First-principles data

MS-PBEl run on BaSrGa4 in F-43m finished: unit-cell volume = 572.6 Å³, number of formula units Z = 4
r²SCAN run on TaNi3Pt4 in I4/mmm finished: unit cell volume = 221.4 Å³, number of atoms in the cell = 16
GGA-PBE run on MnS in #129 finished: cell volume V = 93.32 Å³, number of atoms in the cell = 4
r2SCAN+U run on FeO₆P₂ in #121 finished: volume of the unit cell = 710.3 Å³, number of formula units Z = 4
GGA-PBEsol run on AlGeLi in #129 finished: volume of the conventional unit cell (6 atoms) = 107.7 Å³, volume per atom = 17.96 Å³
BLYP+D3 run on CdZn3S3Te in Cm finished: cell volume V = 380.1 Å³, number of formula units Z = 2
r²SCAN run on CsMoS2 in P-43m finished: unit cell volume = 735.8 Å³, number of atoms in the cell = 16
LDA run on AlAs₆In₅ in #157 finished: volume of the unit cell (Z = 1) = 319.6 Å³, volume per atom = 26.63 Å³
PET-OMAD-S (machine-learned potential) run on Mg₂Ni₂Si₃ in #12 finished: volume of the conventional unit cell = 194.6 Å³, number of atoms in the cell = 14
GGA-PBE run on MnNi8Sb in P4/m finished: conventional cell volume = 118.9 Å³, number of formula units Z = 1
r²SCAN run on Ge₁₂Pd₄Th in #204 finished: volume of the conventional unit cell (34 atoms) = 640.6 Å³
PET-OMat-S (machine-learned potential) run on Hf2Al in I4/mmm finished: volume of the conventional unit cell = 122.1 Å³, number of atoms in the cell = 6, volume per atom = 20.35 Å³
r2SCAN+D3(BJ) run on CH₂P₄ in #1 finished: conventional cell volume (7 atoms) = 133.8 Å³
GGA-PBE run on Cl₂KRb in #123 finished: unit cell volume = 140.8 Å³, number of formula units Z = 1
r²SCAN run on B₄Cr₄Ga in #59 finished: volume of the unit cell = 160.9 Å³, number of formula units Z = 2, volume per atom = 8.940 Å³
GGA-PBEsol run on GeO₄Ti in #20 finished: conventional cell volume (Z = 4) = 498.2 Å³
r²SCAN run on La₂MoO₆ in #157 finished: cell volume = 155.2 Å³, number of formula units Z = 1
rVV10 run on C₈H₄Cr₂S₈P₂ in #64 finished: volume of the unit cell (96 atoms) = 1914 Å³
r2SCAN+rVV10 run on AlNaSe₄Si in #23 finished: unit-cell volume = 363.3 Å³, number of formula units Z = 2
GGA-PBEsol run on EuBiW2O9 in Pnma finished: unit cell volume (52 atoms) = 726.4 Å³
GGA-PBEsol run on YAu4CuGa2 in P4/mmm finished: unit cell volume = 138.5 Å³, number of atoms in the cell = 8
LAK run on B2 CoGa in Pm-3m finished: unit cell volume (2 atoms) = 24.01 Å³
rVV10 run on ZrSe2Cl2 in C2/m finished: volume of the unit cell = 504.4 Å³, number of formula units Z = 4
r2SCANh run on Mg7Zn24SnO32 in P1 finished: volume of the unit cell = 761.0 Å³, number of atoms in the cell = 64